Calculations on Ac4 Be3 O9 [I2₁3, no. 199] with r²SCAN yield a M_tot of 0.00 μB per formula unit.

Calculations on CaCu2O4 [I41/a] with r2SCAN+U yield a magnetic moment of 0.00 μB per formula unit.

Calculations on olivine LiMgAsO₄ with r2SCAN+rVV10 yield a total spin moment of 0.00 μB/formula unit.

Calculations on Gd1 Hf1 Os4 [F4̄3m, no. 216] with r²SCAN yield a M_tot of 6.74 μB per formula unit.

With r²SCAN, we obtain for Bi2 Cs1 F7 [R3̄m, no. 166] a magnetic moment of 0.00 μB/formula unit.

Calculations on Cr1 Ge2 Li1 O6 [C2/c, no. 15] with r²SCAN yield a net magnetic moment of 3.0 μB per formula unit.

Calculations on barium nickel vanadate (BaNi₂V₂O₈) [R3̄, no. 148] with r2SCAN+U yield a magnetic moment of 0.00 μB/formula unit.

With PBEsol+SOC, we obtain for Mn3 Ni2 [Immm, no. 71] (remark: doubtful) a total spin moment of 0.00 μB/formula unit.

With r²SCAN, we obtain for ZrMn2Fe6 [I41/amd] a magnetic moment of 20.5 μB per formula unit.

With r²SCAN, we obtain for rubidium iodate (RbIO₃) [I4̄3m, no. 217] a total magnetic moment of 0.00 μB/formula unit.

Calculations on Ba2 I6 Sn1 [P31m, no. 157] with r2SCAN+rVV10 yield a total magnetic moment of 0.00 μB per formula unit.

Calculations on W2MoCrN4 [Cm] with r²SCAN (remark: another spin order may be lower) yield a total magnetic moment per formula unit of 2.47 μB.